| compound | space group | theory | conduction-band effective mass [m_e] |
|---|---|---|---|
| Cd5PbSe4Te2 | P3m1, #156 | DFT-PBEsol | 0.13 |
| RbKGa2F8 | I-4 | DFT-r2SCAN | 0.64 |
| TiTcIrSn | F-43m, #216 | DFT-r2SCAN | 0.70 |
| cubic Cs2CuSbCl6 | - | r2SCAN+rVV10 | 0.38 |